{"formula": "ZrMoNi₂Si₄", "sg": "P4mm, No. 99", "xc": "PET-OMat-S (machine-learned potential)", "cell volume [Å³]": 113.5, "number of atoms in the cell": 8}
{"formula": "Mn₃AlC", "sg": "Pm-3m, No. 221", "xc": "RPBE", "cell volume [Å³]": 56.21, "number of atoms in the cell": 5}